Computed values

We ran the study of adsorption in HSE06+D4 (starting from r²SCAN's structures) on the (100) surface of Mg3HgTe4 in P-43m and found that its ΔE_O* (HSE06+D4) is 0.74 eV, its ΔE_S* (HSE06+D4) is 0.37 eV and its oxygen adsorption energy minus sulfur adsorption energy using HSE06 with the D4 dispersion correction is 0.38 eV.